compound & space group & functional & remark & electronic thermal conductivity from the Wiedemann–Franz law at room temperature [W/(m·K)] & B/G ratio & longitudinal speed of sound [km/s] & shear wave velocity [km/s] & mean sound velocity vm [km/s] & Debye temperature θD [K] & minimum lattice thermal conductivity [W/(m·K)] \\
\hline
Er3Ni6Ga2 & Im-3m & r2SCAN & metallic, and in good metals electrons carry most of the heat & 8.3 & 1.90 & 4.50 & 2.50 & 2.79 & 334 & 0.86 \\